Within r²SCAN, BaBiRuO₆ (space group P312) is found to have a maximum phonon wavenumber of 648 1/cm, a DOS-weighted average phonon frequency ωav of 324 1/cm, a Debye temperature from the mean phonon frequency of 621 K, a largest gap in the phonon spectrum of 92 1/cm, a zero-point energy of 60.2 meV/atom and a cv at 298 K of 0.326 kJ/(kg K).